{"compound": "Mn20Si12C", "space_group": "P2/m, monoclinic", "method": "r²SCAN", "N(EF) [per eV per atom]": 0.44}
{"compound": "CaNi2Zn5", "space_group": "Immm, orthorhombic", "method": "r²SCAN", "N(EF) [per eV per atom]": 0.45}
{"compound": "Y2RhPd", "space_group": "P4/mmm, tetragonal", "method": "r²SCAN", "N(EF) [per eV per atom]": 0.48}
{"compound": "ScTiAl6", "space_group": "P-6m2, hexagonal", "method": "r²SCAN", "N(EF) [per eV per atom]": 0.37}
{"compound": "MgAg2Zn", "space_group": "P4/mmm", "method": "r²SCAN", "N(EF) [per eV per atom]": 0.26}
{"compound": "Cu2ZrTe3", "space_group": "C2/m, monoclinic", "method": "r²SCAN+rVV10", "N(EF) [per eV per atom]": 0.024}
{"compound": "TiVCo2", "space_group": "P4/mmm, tetragonal", "method": "r²SCAN", "N(EF) [per eV per atom]": 0.76}
{"compound": "Y3Ir7Si4", "space_group": "C2/m, monoclinic", "method": "r²SCAN", "N(EF) [per eV per atom]": 0.33}